We ran r2SCAN meta-GGA on Sc2Fe5AlB2 (P4/mbm, tetragonal) and found that its E_above_hull is 159 meV atom⁻¹, its atomization energy per atom is 4.97 eV per atom, its density of states at the Fermi level is 0.48 per eV per atom, its band value of the electronic specific heat coefficient is 11.2 mJ/(mol K²) and its crystallographic density D_x is 5.81 g/cc.
When Y3Rh5Si2 (P4/mbm) is calculated with r2SCAN meta-GGA, the E_above_hull is 17 meV atom⁻¹, the atomization energy per atom is 5.93 eV per atom, the density of states at the Fermi level is 0.27 per eV per atom, the band value of the electronic specific heat coefficient is 6.5 mJ/(mol K²) and the crystallographic density D_x is 7.98 g/cc.
We ran r2SCAN meta-GGA on Hf3Fe2Ni (P4/mmm, tetragonal) and found that its E_above_hull is 64 meV atom⁻¹, its atomization energy per atom is 5.74 eV per atom, its density of states at the Fermi level is 0.51 per eV per atom, its band value of the electronic specific heat coefficient is 7.20 mJ/(mol K²), its crystallographic density D_x is 12.43 g/cc and its SOC-corrected formation energy is -0.242 eV per atom.
When Cs2CmNb2O7 (Cmcm) is calculated with r2SCAN meta-GGA, the E_above_hull is 29 meV atom⁻¹, the atomization energy per atom is 5.97 eV per atom, the density of states at the Fermi level is 0.08 per eV per atom, the band value of the electronic specific heat coefficient is 0.22 ×10⁻⁴ k_B/K per atom, the crystallographic density D_x is 6.94 g/cc and the net magnetisation is 0.00 μB per formula unit.